Formula	Symmetry	System	Method	Remark	Result
tetragonal Na$_{2}$OSb$_{2}$Ti$_{2}$	No. 139	-	r2SCAN, with faces that a learned potential relaxed and DFT didn't	-	5 nm particle formation energy from slabs optimized with a machine learning potential rather than DFT -1.147 eV atom⁻¹
monoclinic NbRu$_{3}$Ta$_{6}$	No. 11	-	DFT (r2SCAN)	-	Bader volume averaged over Ta sites 15.5 Å³; Bader volume averaged over Nb sites 15.7 Å³; Bader volume averaged over Ru sites 18.9 Å³
monoclinic CdCu$_{2}$S$_{2}$Se$_{2}$Sn	No. 5	vacant Se site (VSe), in the growth that favours it most	r2SCAN with HSE06 band edges	further charges may be stable	defect formation energy E^f for a mid-gap Fermi level 1.07 eV
hexagonal Bi$_{2}$Hf$_{3}$VZr$_{3}$	No. 189	-	DFT (r2SCAN)	-	volume 22.4 Å³ per atom
NaBiGeCl6	P42nm	-	r2SCAN+rVV10	-	ΔE$_{f}$ -1.31 eV atom⁻¹
Hf$_{0.75}$Zn$_{0.25}$O$_{1.75}$ glass	-	-	DFT (r2SCAN)	a learned potential made the glass	DC dielectric constant 18.5
rhombohedral CuNi$_{2}$Sn$_{4}$	No. 166	-	AM05	-	ΔE$_{f}$ -0.10 eV atom⁻¹
trigonal BaBi$_{2}$O$_{6}$	No. 162	K-for-Ba substitution (KBa)	the study of a defect (r2SCAN, against HSE06's band edges, with one trapped carrier's self-interaction removed)	-	energy of formation of the defect with the Fermi energy at the gap centre, in the growth limit that favours it 2.01 eV
ZrCo5B2	Immm	-	DFT (r2SCAN)	-	fractional change in magnetic moment per fractional change in volume 1.84; bulk modulus B 210 GPa
double perovskite BiLaO$_{6}$Sr$_{2}$	-	-	DFT (r2SCAN)	-	crystal density 6.47 g/cm^3; energy relative to competing phases -16 meV/atom; atomisation energy per atom 5.28 eV atom⁻¹
monoclinic Mg$_{11}$O$_{48}$PtW$_{12}$	No. 5	-	r2SCANh	-	net magnetization 0.00 Bohr magnetons per atom
beta-oxalic acid (C$_{2}$H$_{2}$O$_{4}$)	-	at 2 GPa	HSE06+D3(BJ)	-	calculated E$_{gap}$ 4.99 eV